Computed values

r2SCAN gives Ba3Pd4As4 (C2/m) a first-neighbor distance r(Pd–As) of 2.53 Å and a first-neighbor distance r(Ba–Pd) of 3.36 Å.